Simulation summary

Compound & Space group & Case & experimental value & Theory & Shear modulus μ [GPa] & Young's modulus E [GPa] \\
\hline
Mg7Bi & #187 & - & - & DFT-PBE & 13 & 36 \\
Hf2(CN2)N2 & #14 & spin polarization neglected & - & DFT (r2SCAN) & 64 & 154 \\
Sm2VO4(PO4) & C2/m & - & - & DFT (r2SCAN) & 50 & 133 \\
Li2PtGa & F-43m & - & - & DFT-PBE & 32 & 84 \\
Ba3Rh9Zn2In4 & #65 & - & - & DFT (r2SCAN) & 46 & 121 \\
open-framework Si (Si24) & #63 & - & Si (Fd-3m): shear modulus 66.6 GPa (isotropic aggregate from single-crystal elastic data); Si (diamond, Fd-3m): Young's modulus 160 GPa & r2SCAN+rVV10 & 52 & 129 \\
UOTe & #129 & - & - & r2SCAN+rVV10 & 55 & 137 \\
Th(SO4)(SeO4) & I-4m2 & - & - & DFT (r2SCAN) & 26 & 71 \\
CaAuCd & P-62m & - & - & DFT (r2SCAN) & 20 & 53 \\
ScGeTe & #129 & - & - & DFT (r2SCAN) & 40 & 100 \\
Ti5SnS4 & #187 & - & - & DFT-PBE & 81 & 201 \\
NaIrGe4 & I4/mcm & no spin & - & DFT (r2SCAN) & 33 & 78 \\
zabuyelite (Li2CO3) & #15 & - & - & r2SCAN+rVV10 & 26 & 69 \\
SrTe2 & #140 & - & - & DFT (r2SCAN) & 21 & 52 \\
PrRh2Si2 & #139 & - & - & DFT (r2SCAN) & 89 & 221 \\
EuMgGa & #62 & - & - & DFT (r2SCAN) & 24.4 & 61 \\